First-principles data

According to a learned potential, at 300 K with vibrations, on a structure that the potential relaxed and DFT didn't, Dy3Hg2TlSn2 (space group Cmcm) has a finite-temperature volume V at room temperature (MLIP, vibrations included) of 25.02 Å³ per atom.
At the a learned potential, at 300 K with vibrations, on a structure that the potential relaxed and DFT didn't level, orthorhombic Y₃Rh (space group #62) shows a finite-temperature volume V at room temperature (MLIP, vibrations included) of 26.90 Å³ per atom.
At the a learned potential, at 300 K with vibrations, on a structure that the potential relaxed and DFT didn't level, CaCu3Co4O12 (space group Im-3) shows a finite-temperature volume V at room temperature (MLIP, vibrations included) of 8.93 Å³ per atom.
According to a learned potential, at 300 K with vibrations, on a structure that the potential relaxed and DFT didn't, hexagonal Zr₃Ti₂Ir₃H (space group #193) has a finite-temperature volume V at room temperature (MLIP, vibrations included) of 15.89 Å³ per atom.